Calculated properties

PET-OMAD-S+D3(BJ) (machine-learned potential) run on bismuthinite (bismuth(III) sulfide) finished: conventional cell volume = 458.0 Å³, number of formula units Z = 4
r2SCAN run on NaNpO2(BO3) (P63/mmc) finished: conventional cell volume = 191.0 Å³, number of formula units Z = 2
PBEsol run on CdSc₂CSn (P4/mmm) finished: conventional cell volume (Z = 1) = 91.08 Å³
r2SCAN run on Ag₂HgGeSOTe₂ (P1) (remark: doubtful: it relaxed to a cell whose proportions differ from the given one's by over 8%) finished: conventional cell volume (8 atoms) = 194.9 Å³, volume per atom = 24.37 Å³
r2SCAN run on Mn₆Co₅Ge (manganese cobalt germanide) (Cmmm) finished: conventional cell volume (Z = 2) = 290.9 Å³
PBE0 run on KSc(SO₄)₂ (C2/m) finished: conventional cell volume (24 atoms) = 369.6 Å³
PBEsol run on Pb2ZrTiO6 (P4/mmm) finished: conventional cell volume (10 atoms) = 130.9 Å³
LDA run on PdIn (R-3m) finished: conventional cell volume (hexagonal axes) = 99.43 Å³, number of atoms in the cell = 6
PET-MAD-S 1.6 (machine-learned potential) run on ZnInAlTe₄ (zinc indium aluminum telluride) (I4̄) finished: conventional cell volume = 459.0 Å³, number of formula units Z = 2
LDA run on Cs₂Ag₂TiS₄ (cesium silver titanium sulfide) (P4₂/mcm) finished: conventional cell volume = 454.3 Å³, number of atoms in the cell = 18, volume per atom = 25.24 Å³
WC run on beta-brass (CuZn) finished: conventional cell volume (Z = 1) = 24.50 Å³
r2SCAN run on Ni-Pt compound Ni₂Pt₇ (Fmmm) (remark: doubtful) finished: conventional cell volume = 519.3 Å³, number of atoms in the cell = 36, volume per atom = 14.43 Å³